{"formula": "RbKVSe2S", "sg": "C2/m, no. 12", "xc": "r2SCAN+rVV10", "field gradient Vzz (Rb) [×10²¹ V/m²]": 1.77, "field gradient's asymmetry (Rb)": 0.02, "quadrupole coupling size (Rb) [MHz]": 5.70, "highest NQR line (Rb) [MHz]": 2.85, "field gradient Vzz (K) [×10²¹ V/m²]": -0.66, "field gradient's asymmetry (K)": 0.88}
{"formula": "RaSrHfZrO6", "sg": "P2_1/m, no. 11", "xc": "r2SCAN", "field gradient Vzz (Hf) [×10²¹ V/m²]": -1.00, "field gradient's asymmetry (Hf)": 0.54, "quadrupole coupling size (Hf) [MHz]": 81.7, "highest NQR line (Hf) [MHz]": 17.0, "field gradient Vzz (Zr) [×10²¹ V/m²]": -0.51, "field gradient's asymmetry (Zr)": 0.19}
{"formula": "BaCa3Pt", "sg": "Pm-3m", "xc": "r2SCAN", "field gradient Vzz (Ba) [×10²¹ V/m²]": 0.00, "field gradient Vzz (Pt) [×10²¹ V/m²]": 0.00}
{"formula": "Na2NiV2O4F6·2H2O", "sg": "P21/c", "xc": "r2SCAN+U", "field gradient Vzz (Na) [×10²¹ V/m²]": 0.79, "field gradient's asymmetry (Na)": 0.16, "quadrupole coupling size (Na) [MHz]": 1.98, "highest NQR line (Na) [MHz]": 0.997, "field gradient Vzz (Ni) [×10²¹ V/m²]": -2.38, "field gradient's asymmetry (Ni)": 0.47}